Calculated properties

| Crystal | Symmetry | Case | Method | Remark | Result |
|---|---|---|---|---|---|
| Ca2Al2O5 | Fmmm | Al on Ca's site | r²SCAN with HSE06 band edges | further charges may be stable | no. of unpaired electrons for defect charge +1 0.00; no. of unpaired electrons for defect charge -1 0.00; no. of unpaired electrons for defect charge -2 1 |
| tetragonal Hf3Te2(001)/corundum-type Mg4Nb2O9(0001) | - | - | r²SCAN+rVV10 | this method failed a lab check: work of separation | work of separation 0.405 J/m² |
| amorphous HfSrO3/GaN | - | - | r²SCAN with hybrid band edges | a learned potential made the glass | VBO (GaN − HfSrO3) 0.778 eV |
| α-strontium metasilicate | - | -1.6% biaxial strain parallel to (100) | PBEsol | - | lowest zone-centre optic mode frequency (negative when imaginary) 87.69 cm⁻¹ |
| LaPd3Si | Imma, no. 74 | - | r2SCAN | - | unscreened Drude ħω_p 3.21 eV; minimum unscreened plasma energy over polarizations 2.74 eV; lowest plasmon energy 11.10 eV; plasmonic quality factor −ε_1/ε_2 at 633 nm 0.01; solar absorptance at zero transmittance 43 %; daylight transmittance of a 10 nm film 26 % |
| Cd5S2Se2Te | P1, no. 1 | neutral Cd vacancy defect (next to 3 S and 1 Se), simulation box of 30 atoms | HSE06 | doubtful: the run may have ended in a false, metastable or unconverged electronic or spin state | calculated largest spacing between adjacent energy levels near the Fermi level 1.603 eV; calculated energy of the lowest unoccupied state relative to the highest occupied state 0.000 eV |
| ZrNb2C2 | Immm, no. 71 | - | r2SCAN | - | T_c using a Morel–Anderson pseudopotential μ* of 0.10 0.00 K; T_c using a Morel–Anderson pseudopotential μ* of 0.16 0.00 K |
| BaCuInSe3 | Cmcm | - | r²SCAN+rVV10 | - | elastic tensor component C44 16.9 GPa; elastic tensor component C55 22.2 GPa; elastic tensor component C66 26.2 GPa |